First-principles data

| Crystal | Symmetry | System | Theory | Result |
|---|---|---|---|---|
| orthorhombic BaAu2P4(001) on a cubic ZnS(110) substrate | - | - | r²SCAN+rVV10 | shortest distance across 2.21 Å |
| Ga5As3Se3 | Pmm2 | Se_As center, at (0, 0.17, 0.76), Wyckoff 2g, synthesis conditions most conducive to this defect | r²SCAN+rVV10 with HSE06 band edges | formation energy with Fermi level at valence band top (charge +1) -0.13 eV; formation energy with Fermi level at valence band top (charge 0) 1.33 eV; formation energy with Fermi level at valence band top (charge -1) 3.02 eV |